With r2SCAN+rVV10 with HSE06 band edges, we obtain for P on S's site in HfS2 (space group R-3m) (site 6c at 0 0 0.38) (remark: further charges may be stable) a zero-phonon energy for electron capture at a centre of charge 0 of 1.16 eV, a reorganisation energy λ for electron capture by a centre of charge 0 of 0.52 eV, an average vibrational quantum for electron capture by a centre of charge 0 of 24 meV and a luminescence peak if a centre of charge 0 captures an electron radiatively of 0.64 eV. With r2SCAN with HSE06 band edges, we obtain for interstitial Au ($\mathrm{Au_{i}}$) in ZnAu$_{2}$F$_{8}$ (space group P2$_{1}$/c) a zero-phonon line for hole capture in charge state 0 of 2.72 eV, an E$_{rel}$ (h⁺ capture at q = 0) of 0.51 eV, an average phonon energy for hole capture in charge state 0 of 58 meV, a lower-bound estimate of the Huang–Rhys parameter S for hole trapping in charge state 0 of 8.9, a classical energy barrier for hole capture by multiphonon emission at charge 0 of 2.39 eV and a vertical emission energy for radiative hole capture by the 0 state of 2.21 eV. Calculations on a missing O atom ($\mathrm{v_{O}}$) in Ba$_{8}$In$_{8}$O$_{19}$ (space group Cm) (at (0.22, 0.11, 0.26) on the 4b Wyckoff position) with r2SCAN with HSE06 band edges (remark: further charges may be stable; Its formation energy is below zero at every Fermi level, so either the crystal takes up this defect in bulk, or a competing phase that would limit it isn't listed) yield a zero-phonon energy for electron capture at a centre of charge +1 of 1.60 eV, a reorganisation energy λ for electron capture by a centre of charge +1 of 0.68 eV, an average vibrational quantum for electron capture by a centre of charge +1 of 46 meV, a lower limit of the Huang-Rhys parameter for electron capture at q = +1 of 14.9, a classical barrier height E$_{b}$ for radiationless electron capture at defect charge +1 of 0.31 eV and a luminescence peak if a centre of charge +1 captures an electron radiatively of 0.92 eV. Calculations on a missing Ca atom ($\mathrm{v_{Ca}}$) in Ca$_{2}$Ge$_{7}$O$_{16}$ (space group P$\bar{4}$b2) with r2SCAN with HSE06 band edges (remark: further charges may be stable) yield a zero-phonon energy for electron capture at a centre of charge -1 of 3.04 eV, a reorganisation energy λ for electron capture by a centre of charge -1 of 1.34 eV, an average vibrational quantum for electron capture by a centre of charge -1 of 62 meV, a lower limit of the Huang-Rhys parameter for electron capture at q = -1 of 21.7, a classical barrier height E$_{b}$ for radiationless electron capture at defect charge -1 of 0.54 eV and a luminescence peak if a centre of charge -1 captures an electron radiatively of 1.70 eV.